DFT results

## ScGa in P4/mmm
DFT (r2SCAN) results
plasma frequency: 4.13 eV
√⟨v_F²⟩: 4.74 ×10⁵ m/s
ρλ: 15.9 ×10⁻¹⁶ Ω m²
smallest intraband plasma frequency: 3.56 eV
max. plasma freq.: 4.38 eV
ρλ along the most favorable axis: 15.1 ×10⁻¹⁶ Ω m²

## ZrFe₄Cu intermetallic in F4̄3m, cubic
DFT (r2SCAN) results
plasma frequency: 3.27 eV
√⟨v_F²⟩: 3.76 ×10⁵ m/s
ρλ: 20.2 ×10⁻¹⁶ Ω m²
transport spin polarization Pt: 46 %

## Ag2AlSn in P4/mmm
DFT (r2SCAN) results
plasma frequency: 7.24 eV
√⟨v_F²⟩: 11.5 ×10⁵ m/s
ρλ: 11.6 ×10⁻¹⁶ Ω m²
smallest intraband plasma frequency: 5.82 eV
max. plasma freq.: 7.85 eV
ρλ along the most favorable axis: 10.3 ×10⁻¹⁶ Ω m²

## MgAg₂Ga₅ intermetallic in Pbam, orthorhombic
DFT (r2SCAN) results
plasma frequency: 7.06 eV
√⟨v_F²⟩: 10.4 ×10⁵ m/s
ρλ: 11.0 ×10⁻¹⁶ Ω m²
smallest intraband plasma frequency: 6.29 eV
max. plasma freq.: 7.83 eV
ρλ along the most favorable axis: 9.14 ×10⁻¹⁶ Ω m²

## BaCd2 in Imma
DFT (r2SCAN) results
plasma frequency: 2.81 eV
√⟨v_F²⟩: 4.03 ×10⁵ m/s
ρλ: 30.9 ×10⁻¹⁶ Ω m²
smallest intraband plasma frequency: 2.49 eV
max. plasma freq.: 3.18 eV
ρλ along the most favorable axis: 27.1 ×10⁻¹⁶ Ω m²

## strontium titanium rhodium arsenide Sr₂TiRh₄As₃ in P4̄m2, tetragonal
DFT (r2SCAN) results
plasma frequency: 2.43 eV
√⟨v_F²⟩: 2.83 ×10⁵ m/s
ρλ: 26.5 ×10⁻¹⁶ Ω m²
smallest intraband plasma frequency: 1.68 eV
max. plasma freq.: 2.73 eV
ρλ along the most favorable axis: 22.1 ×10⁻¹⁶ Ω m²

## francium protactinium oxide Fr₄Pa₃O₁₀ in I4/mmm, tetragonal
DFT (r2SCAN) results
plasma frequency: 1.31 eV
√⟨v_F²⟩: 1.82 ×10⁵ m/s
ρλ: 54.2 ×10⁻¹⁶ Ω m²
smallest intraband plasma frequency: 0.94 eV
max. plasma freq.: 1.46 eV
ρλ along the most favorable axis: 44.2 ×10⁻¹⁶ Ω m²

## ScPdSn2 in P4/mmm
DFT (r2SCAN) results
plasma frequency: 5.65 eV
√⟨v_F²⟩: 7.30 ×10⁵ m/s
ρλ: 11.8 ×10⁻¹⁶ Ω m²
smallest intraband plasma frequency: 5.53 eV
max. plasma freq.: 5.88 eV
ρλ along the most favorable axis: 10.5 ×10⁻¹⁶ Ω m²